Crystal; Symmetry; Theory; Refractive index extrapolated to infinite wavelength; ε_inf; RI at 589 nm; Long-wavelength Δn; Double refraction for 589 nm light; Direct-transition absorption onset at α = 1 × 10⁴ cm⁻¹ [eV]
PaMnH6; #166; r²SCAN shifted to the HSE06 gap; 3.69; 13.7; 4.78; 0.140; 0.050; 1.80
RbMnVI6; #5; r²SCAN+U+rVV10 shifted to the HSE06 gap; 2.06; 4.23; 2.09; 0.096; 0.199; 1.76